First-principles data

We ran PBE on HfNbAlC (space group P-6m2, #187) and found that its cell volume V (Z = 2) is 124.3 Å³.
We ran PET-OMat-S (machine-learned potential) on NiAs-type SnCu (space group P63/mmc, #194) and found that its volume of the unit cell (4 atoms) is 77.63 Å³.
When PdCuMg2 (space group P4/mmm, #123) is calculated with rev-vdW-DF2, the cell volume is 64.20 Å³, the number of formula units Z is 1 and the volume per atom is 16.05 Å³.
When Mg4IrPtSi2 (space group P-6m2) is calculated with rev-vdW-DF2, the conventional cell volume (Z = 1) is 134.4 Å³ and the volume per atom is 16.80 Å³.
We ran LDA on Ga3N2Sb (space group I-4m2, #119) and found that its volume of the unit cell (12 atoms) is 189.3 Å³.
We ran r2SCAN on Ag2HgSnS3Se (space group Cm, #8) and found that its volume of the unit cell is 407.8 Å³ and its number of atoms in the cell is 16.
When Ba2Mg15In2 (space group R-3m, #166) is calculated with r2SCAN, the unit cell volume (hexagonal axes, 57 atoms) is 1496 Å³.
We ran r2SCAN+D3 on Ba2HfSe4 (space group Cmce, #64) and found that its cell volume (Z = 4) is 863.8 Å³ and its volume per atom is 30.85 Å³.
We ran r2SCAN on Na3GaH6 (space group Cmc21) and found that its unit cell volume (Z = 4) is 596.8 Å³ and its volume per atom is 14.92 Å³.
We ran r2SCAN on SnSe (tin selenide) (space group P63mc, #186) and found that its conventional cell volume (4 atoms) is 123.1 Å³ and its volume per atom is 30.78 Å³.
When Ge3Si (space group P3m1) is calculated with MACE-MPA-0 (machine-learned potential), the cell volume is 181.5 Å³ and the number of atoms in the cell is 8.
When Cu2Pd8Pt (space group C2/m, #12) is calculated with r2SCAN, the cell volume V is 317.4 Å³, the number of formula units Z is 2 and the volume per atom is 14.43 Å³.